At the DFT-r2SCAN level, gamma-Mg2GeO4 shows an α_V/3 at 100 K of 1.4 10⁻⁶/K, an α_V/3 at 200 K of 4.7 10⁻⁶/K, an α_V/3 at room temperature of 6.8 10⁻⁶/K, an α_V/3 at 400 K of 7.9 10⁻⁶/K, an α_V/3 at 500 K of 8.5 10⁻⁶/K and an α_V/3 at 700 K of 9.1 10⁻⁶/K.

At the DFT-PBEsol level, ZrRuFeAl in F-43m shows an atomic volume of 14 A^3/atom.

According to r²SCAN+rVV10, La5Se4S in I4/mmm has a B_0 of 78 GPa.

According to MS1, In3TaO4 (indium tantalum oxide) in Imm2, orthorhombic (remark: doubtful) has a directionally averaged hole effective mass (harmonic mean) of 1.187 mₑ.